With r2SCAN, we obtain for β-calcium tetrahydroborate (P42/m) a unit cell volume of 195.4 Å³ and a number of atoms in the cell of 22.
Calculations on Pb2SSe (R-3m) with PET-OMAD-S (machine-learned potential) yield a unit cell volume (hexagonal axes) of 649.2 Å³ and a number of atoms in the cell of 24.
Calculations on triclinic C10H22O4SeSn2 (P-1) with r²SCAN+rVV10 yield a unit cell volume (78 atoms) of 766.7 Å³.
Calculations on tetragonal CsOS2V2 (P4/mmm) with r²SCAN+D3(BJ)-ATM yield a unit cell volume (Z = 1) of 117.4 Å³.
Calculations on monoclinic Ga2GeS5 (Cm) with r2SCAN yield a unit cell volume of 353.6 Å³, a number of formula units Z of 2 and a volume per atom of 22.10 Å³.
Calculations on tetragonal magnesium cadmium selenide (MgCdSe2) (P4/mmm) with PET-OMat-S (machine-learned potential) yield a unit cell volume (4 atoms) of 89.89 Å³.
With r2SCAN, we obtain for triclinic Fe-Ni-Ru compound FeNi4Ru (P-1) a unit cell volume (Z = 2) of 136.7 Å³.
With r2SCAN, we obtain for Y4Sb3Se (Pmm2) a unit cell volume of 234.9 Å³ and a number of formula units Z of 1.
Calculations on Co3Ru2 (P4/mmm) with PBEsol yield a unit cell volume (10 atoms) of 114.9 Å³ and a volume per atom of 11.49 Å³.
With OFR2, we obtain for tetragonal Ca-Ag-Al compound Ca2AgAl7 (P-4m2) a unit cell volume of 204.3 Å³ and a number of formula units Z of 1.
Calculations on RbSmS2 (R-3m) with r²SCAN+rVV10 yield a unit cell volume (hexagonal axes, 12 atoms) of 339.1 Å³ and a volume per atom of 28.26 Å³.
With MACE-MPA-0 (machine-learned potential), we obtain for trigonal cadmium zinc oxide (CdZn3O4) (P3m1) a unit cell volume (8 atoms) of 107.7 Å³.
With r2SCAN, we obtain for triclinic lanthanum magnesium chromium oxide (La2MgCrO6) (P-1) a unit cell volume of 117.4 Å³, a number of atoms in the cell of 10 and a volume per atom of 11.74 Å³.
With PBE, we obtain for LaMgTl (P63mc) a unit cell volume of 174.4 Å³, a number of formula units Z of 2 and a volume per atom of 29.07 Å³.
Calculations on Ga5Al2SbAs6 (R3m) with PBEsol yield a unit cell volume (hexagonal axes, 42 atoms) of 988.5 Å³.
With r²SCAN+rVV10, we obtain for CsI2 (C2/m) a unit cell volume of 660.1 Å³, a number of atoms in the cell of 12 and a volume per atom of 55.01 Å³.
With PBE, we obtain for trigonal tin(IV) oxide (P3221) a unit cell volume (9 atoms) of 166.1 Å³.
With PBE, we obtain for rhombohedral lead(II) titanate (R3m) a unit cell volume (hexagonal axes) of 194.2 Å³ and a number of atoms in the cell of 15.
With optB88-vdW, we obtain for cubic Br3Cd3Sb (Pm-3m) a unit cell volume (Z = 1) of 205.1 Å³.
With r2SCAN, we obtain for tetragonal rhodium protactinium titanium oxide (RhPaTiO6) (P42nm) a unit cell volume of 217.4 Å³ and a number of formula units Z of 2.
With HSE06, we obtain for monoclinic anhydrous beryllium sulfate (Cc) a unit cell volume of 294.0 Å³ and a number of atoms in the cell of 24.
With PBE, we obtain for Ti2SnO6 (C222) a unit cell volume (18 atoms) of 385.1 Å³ and a volume per atom of 21.40 Å³.
With r²SCAN+rVV10, we obtain for orthorhombic Cu2GeSe4Sr (Ama2) a unit cell volume (32 atoms) of 749.8 Å³ and a volume per atom of 23.43 Å³.
With r2SCAN, we obtain for trigonal MgO6PdTe (P321) a unit cell volume (27 atoms) of 288.6 Å³.
Calculations on trigonal gallium aluminum arsenide (GaAl2As3) (P3m1) with PET-OMAD-S (machine-learned potential) yield a unit cell volume (6 atoms) of 137.1 Å³.
With r²SCAN+rVV10, we obtain for rhombohedral calcium thorium phosphide (Ca2ThP2) (R-3m) a unit cell volume (hexagonal axes) of 447.6 Å³ and a number of atoms in the cell of 15.
Calculations on rhombohedral magnesium carbodiimide (R-3m) with WC yield a unit cell volume (hexagonal axes, Z = 3) of 130.3 Å³.
Calculations on K2SnI6 (Fm-3m) with PET-MAD-S 1.6 (machine-learned potential) yield a unit cell volume (36 atoms) of 1533 Å³.
With PBEsol, we obtain for In2Au3As5 (R3m) a unit cell volume (hexagonal axes) of 760.3 Å³ and a number of formula units Z of 3.
Calculations on tetragonal F6HK3Zn2 (I4/mmm) with r2SCAN yield a unit cell volume (Z = 2) of 341.3 Å³ and a volume per atom of 14.22 Å³.
With r2SCAN, we obtain for tetragonal calcium nickel germanide (CaNi2Ge2) (I4/mmm) a unit cell volume (Z = 2) of 164.1 Å³ and a volume per atom of 16.41 Å³.
With HSE06, we obtain for orthorhombic GaMgNO (Pca21) a unit cell volume (Z = 4) of 187.5 Å³.